First-principles data

Within DFT (LDA), trigonal Rb2Na (space group P-3m1, #164) (remark: doubtful: it includes the strain energy of another functional's geometry) is found to have a ΔE_mix vs. Im-3m Rb and Im-3m Na of 20.64 meV atom⁻¹.